When the Al₂O₃–Lu₃Cd interface is calculated with DFT (r2SCAN) (remark: a learned potential made the glass; this method failed a lab check: effective work function on HfO₂), the effective work function is 3.450 eV.